Calculations on hexagonal ordered Hf0.25Zr0.75 (P-6m2) with DFT (LDA) yield a unit cell volume (4 atoms) of 86.13 Å³ and a volume per atom of 21.53 Å³.

With DFT-PBE, we obtain for tetragonal Sc2HfCo2 (I4/mmm) a unit cell volume of 177.5 Å³ and a number of atoms in the cell of 10.

Calculations on monoclinic C16H28N2O2Zn (C2) with rVV10 yield a cell volume V (Z = 4) of 1667 Å³.

With DFT (r2SCAN), we obtain for monoclinic Er2Pd5Au5 (C2/m) a unit cell volume of 415.0 Å³ and a number of atoms in the cell of 24.

With BEEF-vdW, we obtain for trigonal GeSi10C (P3m1) a cell volume V (Z = 1) of 228.2 Å³.

With DFT (r2SCAN), we obtain for tetragonal Co8Al7 (P4/m) a unit cell volume of 340.8 Å³ and a number of atoms in the cell of 30.

With DFT (r2SCAN), we obtain for hexagonal Ca2Ag3Pb (P6/mmm) a unit cell volume of 296.2 Å³ and a number of atoms in the cell of 12.

With DFT (r2SCAN), we obtain for trigonal In2AlSb2As (P3m1) a unit cell volume of 185.9 Å³ and a number of atoms in the cell of 6.

Calculations on triclinic TaNi5 (P-1) with DFT (r2SCAN) yield a cell volume of 69.07 Å³ and a number of atoms in the cell of 6.

Calculations on tetragonal MgYLuO4 (I4mm) with SevenNet-l3i5 (machine-learned potential) yield a unit cell volume (14 atoms) of 168.4 Å³.

With DFT-PBE, we obtain for antifluorite potassium selenide (Fm-3m) a unit cell volume of 459.8 Å³ and a number of atoms in the cell of 12.

Calculations on orthorhombic Ta2WMo2 (Fmmm) with DFT-PBEsol yield a cell volume of 325.3 Å³ and a number of atoms in the cell of 20.